DFT results

At the r²SCAN level, Zr substituting for In in zinc-blende InAs (F-43m) (1 in 27) shows a cell length a of 6.120 Å, an average of the 4 shortest interatomic distances from the doping site of 2.625 Å and a volumetric strain based on volume per atom of 0.586 %.

At the r2SCAN+rVV10 level, Fm-3m lanthanum monotelluride (100)/I4_1/amd yttrium disilicide (001) shows a work of separation of 1.31 J m-2, a d_min (film–substrate) of 2.89 Å and a Φ(LaTe) − Φ(YSi2) of -1.38 eV.

At the r2SCAN+rVV10 level, the C6H12Ga4O18P6(010) surface (P-1) (Ga termination above O, from the bulk band edges) shows a surface electron affinity of 2.34 eV.

At the r²SCAN level, ZrFe4Zn (F-43m) shows a density of electronic states at εF of 1.25 per eV per atom.

According to r²SCAN, Ca2ZnSi (Amm2) has a volume of 25.1 Å^3/atom.

At the r2SCAN+U level, BaSr2CoO5 (I4/mcm) shows an average Bader volume per Ba atom of 22.9 Å³, an average Bader volume per Sr atom of 16.2 Å³, an average Bader volume per Co atom of 8.8 Å³ and an average Bader volume per O atom of 14.8 Å³.

At the r²SCAN level, Tl3B3S10 (P-1) shows an average Bader volume per Tl atom of 31.6 Å³, an average Bader volume per B atom of 3.5 Å³ and an average Bader volume per S atom of 25.4 Å³.

At the r²SCAN level, Y6CuSe3S2 (C2/m) shows a worst-axis resistivity scaling figure of merit ρ0 × λ of 36.8 ×10⁻¹⁶ Ω m².

At the r²SCAN level, TaPd2Pt4 (C2/m) shows a worst-axis resistivity scaling figure of merit ρ0 × λ of 20.2 ×10⁻¹⁶ Ω m².

According to LDA, MgZrCoRh (P-42m) (remark: doubtful: it includes the strain energy of another functional's geometry) has a formation energy of -0.46 eV atom⁻¹.

At the r2SCAN+rVV10 level, Cs3CaGe2Cl9 (P-3m1) shows a calculated smallest direct gap of 2.79 eV.

At the r²SCAN level, ScAg2 (I4/mmm) shows an absorption cross section per unit volume of a small sphere in water from 400 to 700 nm of 21 μm²/μm³ and an absorption cross section per unit volume of a small sphere in water from 700 to 1350 nm of 6.7 μm²/μm³.

At the HSE06 level, As on O's site in amorphous Al2O3 (remark: this method missed its lab check; a learned potential made the glass) shows a site-to-site standard deviation of the vertical transition level (0 → +1) relative to the valence band maximum of 0.33 eV, a site-to-site standard deviation of the vertical transition level (0 → -1) relative to the valence band maximum of 0.30 eV and a site-to-site standard deviation of the vertical transition level (-1 → 0) relative to the valence band maximum of 0.57 eV.

At the r²SCAN level, Ca3LaMg8 (R3m) shows an incompressibility of 33 GPa.

At the r2SCAN+rVV10 level, the BaCuAgSb2(001) surface (P4/nmm) (a half layer of Ag termination above Sb) shows a vertical relaxation of surface silver (negative towards the centre of the slab) of -0.46 Å.

At the r²SCAN level, BaGeB2Se6 (P1) (at 300 K) shows an a-axis lattice thermal conductivity of 2.0 W m-1 K-1, a b-axis lattice thermal conductivity of 1.8 W m-1 K-1 and a lattice thermal conductivity along the c axis of 1.8 W m-1 K-1.